Calculations on Ba3ScIr2O9 [P-3m1] with r2SCAN yield a calculated E_gap with SO coupling of 0.00 eV.
With r2SCAN, we obtain for Ba2Au3Zn4In [P-4m2] (remark: metallic, and in good metals electrons carry most of the heat) a bulk-to-shear modulus ratio of 4.10, a vl of 2.99 km s⁻¹, a shear sound velocity of 1.28 km s⁻¹, a mean sound velocity vm of 1.45 km s⁻¹, a ΘD of 151 K and a minimum lattice thermal conductivity κ_min of 0.38 W/(m K).
With r2SCAN, we obtain for yttrium selenide fluoride [P4/nmm, No. 129] a lowest zone-center optical phonon frequency (negative if imaginary) of 98.42 cm-1, a relative permittivity εr (electronic contribution, averaged over directions) of 6.143 and a long-wavelength refractive index n∞ averaged over polarisation directions of 2.478.
Calculations on Ag3PS4(100) covered by NaF(100) with r2SCAN+rVV10 yield a work per unit area to separate the interface into two free surfaces of 0.237 J m-2, a minimum distance across the interface d_min of 2.35 Å and an interface dipole of -1.14 eV.
With optPBE-vdW, we obtain for NiPt2RuMo4 [Amm2, No. 38] an average DOS within approximately ±0.4 eV of the Fermi level of 1.014 states/eV per atom.
With r2SCAN+D3(BJ), we obtain for Ga2Au2Te3Se [C2, No. 5] (biaxially strained by -2.4% in the (001) plane) an E(ε) − E(0) of 7.721 meV per atom and an average in-plane stress (σxx + σyy)/2 (tensile > 0) of -1.858 GPa.
With r2SCAN with spin–orbit coupling, we obtain for Ca3Te2S [P-3m1, No. 164] a spin splitting of the valence band of 0.00 meV, a valence-band spin-splitting coefficient α of 0.00 eV Å, a spin-orbit-induced spin splitting in the conduction band of 0.00 meV and a coefficient α of the linear-in-k spin splitting in the conduction band of 0.00 eV Å.
With r2SCAN with HSE06 band edges, we obtain for a niobium vacancy (V_Nb) in Nb3CuO8 [P2_1/c, No. 14] (reduced coordinates (0.25, 0.75, 0.42), position 4e) (remark: further charges may be stable) an E_ZPL (hole capture, initial charge -5) of 1.09 eV, a reorganisation energy λ for hole capture by a centre of charge -5 of 0.20 eV, a mean energy of the phonons coupled to hole capture by a centre of charge -5 of 46 meV, a lower limit on the Huang–Rhys factor for hole capture by a center of charge -5 of 4.3, a ΔEb (classical, nonradiative hole capture, q = -5) of 0.99 eV and a peak photon energy emitted if hole capture by the -5 charge state is radiative of 0.89 eV.
With r2SCAN+rVV10, we obtain for C8H24Br3N4O4Pd [C2, No. 5] a volume-normalised absorption cross-section of a small spherical particle in water over 400–700 nm of 2.5 μm²/μm³ and a volume-normalised absorption cross-section of a small spherical particle in water over 700–1350 nm of 16 μm²/μm³.
Calculations on Sc5GeO5 [C2/m, No. 12] with r2SCAN yield a ⟨V_Bader⟩(Sc) of 10.2 Å^3, a ⟨V_Bader⟩(Ge) of 26.8 Å^3 and a ⟨V_Bader⟩(O) of 16.3 Å^3.
Calculations on Al3Co2Si [Fd-3m, No. 227] with r2SCAN yield a Co 3d PDOS at EF (states/eV/Co atom) of 0.37, an Al 3p PDOS at EF (states/eV/Al atom) of 0.092 and a Si 3p PDOS at EF (states/eV/Si atom) of 0.15.
Calculations on CaSc4Ag5 [P4/mmm] with r2SCAN yield an absorptive part of the interband relative permittivity at 0.5 eV of 87, an absorptive part of the interband relative permittivity at 0.75 eV of 24, an absorptive part of the interband relative permittivity at 1 eV of 9.3, an absorptive part of the interband relative permittivity at 1.25 eV of 8.5, an absorptive part of the interband relative permittivity at 1.5 eV of 7.6 and an absorptive part of the interband relative permittivity at 2 eV of 6.4.
With MACE-MPA-0 (machine-learned potential), we obtain for CoFe4Mn3 [Pmm2, No. 25] an average volume per atom of 10.7 Å^3/atom.
With Hartree-Fock, we obtain for Ni2SiO4 [Fd-3m] (+1.6% biaxial strain in the (110) plane, other dimensions held) a lowest zone-center optical phonon frequency (negative if imaginary) of 146.9 cm-1.
With GW (G₀W₀@r2SCAN), we obtain for lead fluoride sulfate [C2/c, No. 15] a calculated band-gap energy of 6.20 eV.
Calculations on Hf2Ru3Sb2 [R3m] with r2SCAN with spin–orbit coupling (remark: The undoped crystal's own electrons and holes change the coefficient by 10 μV/K or more up to 10¹⁸ per cm³ at 600 K and up to 10¹⁹ at 900 K, and the second set's often at heavier doping and lower temperature too. Those values hang on the gap, and on giving electrons and holes the same relaxation time. HSE06 gives these bands a gap of 1.05 eV) yield an undoped electrical conductivity over relaxation time at 600 K of 0.034 ×10¹⁸ per Ω m s and an undoped electrical conductivity over relaxation time at 900 K of 0.55 ×10¹⁸ per Ω m s.
Calculations on LiV(HPO4)2 [P21212] with r2SCAN+U yield an electron effective mass along the c axis of 1.3 m0.
With r2SCAN+rVV10, we obtain for CoPt3Ge4 [Pm, No. 6] an average DOS within approximately ±0.2 eV of the Fermi level of 0.310 states/eV per atom.
Calculations on Ti3Se4(11-20) covered by In(110) with r2SCAN+rVV10 yield a work per unit area to separate the interface into two free surfaces of 0.723 J m-2, a minimum distance across the interface d_min of 2.84 Å and a ΔΦ (film relative to the substrate) of -0.333 eV.
Calculations on Sr12Ga6Al [Im-3] with r2SCAN yield an average volume per atom of 37.0 Å^3/atom.
With r2SCAN, we obtain for InAl7N8 [Cm] a specific heat capacity at room temperature of 0.607 J/(g K).
Calculations on AuCa2SrBa [P4/mmm, No. 123] with r2SCAN yield a ⟨V_Bader⟩(Ba) of 39.3 Å^3, a ⟨V_Bader⟩(Sr) of 57.0 Å^3, a ⟨V_Bader⟩(Ca) of 31.0 Å^3 and a ⟨V_Bader⟩(Au) of 64.6 Å^3.
With r2SCAN+rVV10, we obtain for Al2GeTe [I-42d, No. 122] a highest principal lattice thermal conductivity (LTC) at room temperature from an r2SCAN phonon BTE calculation of 23.39 W/(m K).
With r2SCAN+U, we obtain for a configurationally random alloy of Ni0.75Zn0.25O [Fm-3m, No. 225] an enthalpy of mixing of 4.4 meV per atom, a symmetric Margules parameter W of 0.047 eV per shared site, a crystal density of 6.82 g/cm3 and a departure of the cell volume from Vegard's law (positive if larger) of 0.1 %.
Calculations on GaPdHf(11-22) surface [P-62c, No. 190] (top layer Pd, then Ga and, on the other side, top layer Pd, then HfPd) with r2SCAN yield an average surface energy of 1.71 J m-2 and a mean direction-averaged surface stress (tensile positive) of 1.8 N/m.
Calculations on ordered Sr2Ge0.5Sn0.5 [R-3m, No. 166] with SOGGA11-X yield a calculated band-gap energy of 2.20 eV.
With HSE06, we obtain for SrRuFeO6 [P-31c] (-4.5% biaxial strain in the (0001) plane, other dimensions held) a calculated band-gap energy of 1.78 eV.
With r2SCAN with HSE06 band edges, we obtain for a europium-for-strontium substitution (Eu_Sr) in Mg3SrSiN4 [I4_1/a, No. 88] an emission bandwidth at room temperature for electron capture by a center of charge +1 of 0.45 eV.
With PBEsol, we obtain for ordered Sn0.125Si0.875 [Amm2, No. 38] (uniaxial strain ∥ [001]: +0.75%) (remark: without LO-TO splitting) a highest Γ-point phonon frequency of 483 cm-1.
Calculations on HgCuAgGeS4 [I-4, No. 82] with r2SCAN shifted to the HSE06 gap yield a n(0) of 2.85, a high-frequency dielectric constant ε∞ of 8.14, a n(589 nm) of 3.06, a long-wavelength refractive-index anisotropy of 0.008, an optical anisotropy Δn (589 nm) of 0.003 and a photon energy at which the direct absorption coefficient reaches 1 μm⁻¹ of 1.06 eV.
Calculations on MoNb2O6 [P2/c, No. 13] with r2SCAN+U yield a bulk modulus B of 187 GPa.
Calculations on PdPtNi4B2 [Amm2] (+1.6% biaxial strain in the (001) plane) with optB88-vdW yield a calculated band-gap energy of 0.00 eV.